Computed values

crystal; space group; functional; remark; result
LaScO3; I4/mcm; vdW-DF; -; "unit-cell volume 277.1 Å³; number of atoms in the cell 20"
ZrSSe; No. 156; PET-MAD-S 1.6+D3(BJ) (machine-learned potential); -; "unit-cell volume 72.24 Å³; number of atoms in the cell 3"
monoclinic potassium chlorate(V); No. 11; vdW-DF-cx; -; "unit-cell volume 175.1 Å³; number of formula units Z 2"
CaLaNi6Cu4; No. 191; DFT (PBEsol); -; unit-cell volume (Z = 1) 166.6 Å³
Co8Ni2Pt; No. 12; DFT (PBEsol); -; "unit-cell volume 239.8 Å³; number of atoms in the cell 22"
ordered Ba0.5Ca0.5ZrO3; No. 225; r2SCAN meta-GGA; -; "unit-cell volume 576.2 Å³; number of atoms in the cell 40"
ZrV2Nb2N5; No. 44; DFT (PBE); -; "unit-cell volume 207.0 Å³; number of formula units Z 2"
AuAgIn4; No. 123; r2SCAN+SOC; -; "unit-cell volume 142.0 Å³; number of formula units Z 1; volume per atom 23.67 Å³"
Cd2SnS3; No. 164; MACE-MPA-0 (machine-learned potential); -; "unit-cell volume 133.2 Å³; number of formula units Z 1"
NbW2ReTe8; No. 25; rev-vdW-DF2; -; "unit-cell volume 310.3 Å³; number of formula units Z 1"
Eu3(AsO4)2; No. 166; r2SCAN meta-GGA; -; unit-cell volume (hexagonal axes, 39 atoms) 539.8 Å³
BaSb4Te3; No. 123; DFT (PBEsol); -; "unit-cell volume 263.2 Å³; number of formula units Z 1"
Sc2BiSbTe6; Pm; r2SCAN+D3(BJ); -; "unit-cell volume (Z = 1) 316.1 Å³; volume per atom 31.61 Å³"
Ti2WPd; No. 123; r2SCAN meta-GGA; -; unit-cell volume (Z = 1) 62.16 Å³
TlCu2Te2; I4/mmm; r2SCAN meta-GGA; -; "unit-cell volume 250.1 Å³; number of atoms in the cell 10; volume per atom 25.01 Å³"
Nb2Mo2S5Se3; No. 156; GFN1-xTB (tight binding); doubtful: it relaxed to a cell whose proportions differ from the given one's by over 8%; "unit-cell volume 211.2 Å³; number of formula units Z 1"
V3Cu; Cmmm; HSEsol; -; "unit-cell volume 98.99 Å³; number of atoms in the cell 8"
rubidium tellurate; No. 139; DFT-LDA; -; "unit-cell volume (Z = 2) 216.3 Å³; volume per atom 15.45 Å³"
TaNb3C4; Pm-3m; DFT (PBEsol); -; "unit-cell volume 87.73 Å³; number of atoms in the cell 8"
RbAg5S3; No. 190; r2SCAN meta-GGA; -; "unit-cell volume 1274 Å³; number of atoms in the cell 54"
HfTiVN4; No. 36; PET-OMat-S (machine-learned potential); -; "unit-cell volume 283.5 Å³; number of atoms in the cell 28"
ordered Al0.5Ga0.5P; No. 160; PET-OMat-S (machine-learned potential); -; unit-cell volume (hexagonal axes, 12 atoms) 250.5 Å³
LiBi; P63/mmc; PET-MAD-S 1.6 (machine-learned potential); -; "unit-cell volume 92.38 Å³; number of formula units Z 2; volume per atom 23.09 Å³"
GeBiSbTe4; No. 12; PET-OMat-S (machine-learned potential); -; "unit-cell volume 875.9 Å³; number of formula units Z 4"
hcp Sn; P63/mmc; GFN1-xTB (tight binding); -; "unit-cell volume 40.08 Å³; number of atoms in the cell 2"
AlNi3Pt4; No. 139; PET-OMat-S (machine-learned potential); -; "unit-cell volume 216.6 Å³; number of atoms in the cell 16"
FeCoSn2; P2/m; MACE-MPA-0 (machine-learned potential); -; "unit-cell volume 208.9 Å³; number of atoms in the cell 12"
LiNbO3-type ZnPbO3; -; MACE-MPA-0 (machine-learned potential); -; "unit-cell volume (hexagonal axes, 30 atoms) 382.3 Å³; volume per atom 12.74 Å³"
h-magnesium monoxide; No. 194; MACE-MPA-0 (machine-learned potential); -; "unit-cell volume (4 atoms) 44.95 Å³; volume per atom 11.24 Å³"
Pb4Cd3TeS2Se4; No. 8; SevenNet-l3i5 (machine-learned potential); -; unit-cell volume (Z = 2) 783.4 Å³
MgNiCuZn; F-43m; HSE06 hybrid DFT; -; unit-cell volume (Z = 4) 213.8 Å³
Ni6Cu2Sn4BiSb; No. 1; r2SCAN meta-GGA; -; unit-cell volume (14 atoms) 237.7 Å³